Calculated properties

Q: What does HSE06 give for tetragonal PbTiO3 in P4mm, tetragonal?
A: The calculated smallest direct gap is 3.701 eV.